Calculated properties

compound	symmetry	method	result
C13H11Cl2NO2S	P-1	r2SCAN+rVV10	C45 -1.6 GPa; C46 0.6 GPa; C56 2.0 GPa
Tl2Mn2TiTe6	C2/m	r2SCAN+rVV10	magnetization 0.29 T; spin polarisation P(EF) 82 %